AlZn4Mg in F-43m | r2SCAN | bare plasma frequency ω_pl 7.99 eV | rms band velocity at the Fermi level 10.5 ×10⁵ m/s | product of electrical resistivity ρ and carrier mean free path λ 8.60 ×10⁻¹⁶ Ω m²
Ga3PdCa2 in P63/mmc | r2SCAN | bare plasma frequency ω_pl 4.09 eV | rms band velocity at the Fermi level 5.69 ×10⁵ m/s | product of electrical resistivity ρ and carrier mean free path λ 18.1 ×10⁻¹⁶ Ω m² | ω_p,min 3.71 eV | max. plasma freq. 4.26 eV | best-axis ρλ 17.8 ×10⁻¹⁶ Ω m²
Ru2NiYB in P4/mmm | r2SCAN | bare plasma frequency ω_pl 4.12 eV | rms band velocity at the Fermi level 3.71 ×10⁵ m/s | product of electrical resistivity ρ and carrier mean free path λ 12.4 ×10⁻¹⁶ Ω m² | ω_p,min 2.90 eV | max. plasma freq. 4.61 eV | best-axis ρλ 10.0 ×10⁻¹⁶ Ω m²
In4RhNiBa2 in Amm2 | r2SCAN | bare plasma frequency ω_pl 3.60 eV | rms band velocity at the Fermi level 5.04 ×10⁵ m/s | product of electrical resistivity ρ and carrier mean free path λ 20.1 ×10⁻¹⁶ Ω m² | ω_p,min 3.39 eV | max. plasma freq. 3.90 eV | best-axis ρλ 17.1 ×10⁻¹⁶ Ω m²
Au4Cu4Ge in I4/mmm | r2SCAN | bare plasma frequency ω_pl 6.64 eV | rms band velocity at the Fermi level 9.60 ×10⁵ m/s | product of electrical resistivity ρ and carrier mean free path λ 11.1 ×10⁻¹⁶ Ω m² | ω_p,min 6.11 eV | max. plasma freq. 7.58 eV | best-axis ρλ 8.73 ×10⁻¹⁶ Ω m²
indium bismuthide (InBi) in Fm-3m | r2SCAN+rVV10 | bare plasma frequency ω_pl 8.32 eV | rms band velocity at the Fermi level 11.3 ×10⁵ m/s | product of electrical resistivity ρ and carrier mean free path λ 8.66 ×10⁻¹⁶ Ω m²
Al4CuPd3 in R3 | r2SCAN | bare plasma frequency ω_pl 4.81 eV | rms band velocity at the Fermi level 8.23 ×10⁵ m/s | product of electrical resistivity ρ and carrier mean free path λ 18.5 ×10⁻¹⁶ Ω m² | ω_p,min 4.39 eV | max. plasma freq. 5.01 eV | best-axis ρλ 16.9 ×10⁻¹⁶ Ω m²
Sc3PdCu2Al3 in P-62m | r2SCAN | bare plasma frequency ω_pl 3.98 eV | rms band velocity at the Fermi level 4.58 ×10⁵ m/s | product of electrical resistivity ρ and carrier mean free path λ 15.0 ×10⁻¹⁶ Ω m² | ω_p,min 2.99 eV | max. plasma freq. 5.44 eV | best-axis ρλ 7.84 ×10⁻¹⁶ Ω m²
Bi2PdBa7O2 in I4/mmm | r2SCAN+rVV10 | bare plasma frequency ω_pl 1.52 eV | rms band velocity at the Fermi level 2.79 ×10⁵ m/s | product of electrical resistivity ρ and carrier mean free path λ 67.0 ×10⁻¹⁶ Ω m² | ω_p,min 0.48 eV | max. plasma freq. 1.83 eV | best-axis ρλ 47.3 ×10⁻¹⁶ Ω m²
HfNiPtAl in F-43m | r2SCAN | bare plasma frequency ω_pl 4.92 eV | rms band velocity at the Fermi level 4.95 ×10⁵ m/s | product of electrical resistivity ρ and carrier mean free path λ 10.2 ×10⁻¹⁶ Ω m²
AlCuLa6 in I4/mmm | r2SCAN | bare plasma frequency ω_pl 2.50 eV | rms band velocity at the Fermi level 2.63 ×10⁵ m/s | product of electrical resistivity ρ and carrier mean free path λ 23.2 ×10⁻¹⁶ Ω m² | ω_p,min 1.86 eV | max. plasma freq. 2.77 eV | best-axis ρλ 19.9 ×10⁻¹⁶ Ω m²
Bi2CuSc in P4/nmm | r2SCAN | bare plasma frequency ω_pl 4.89 eV | rms band velocity at the Fermi level 8.44 ×10⁵ m/s | product of electrical resistivity ρ and carrier mean free path λ 18.9 ×10⁻¹⁶ Ω m² | ω_p,min 3.23 eV | max. plasma freq. 5.54 eV | best-axis ρλ 15.7 ×10⁻¹⁶ Ω m²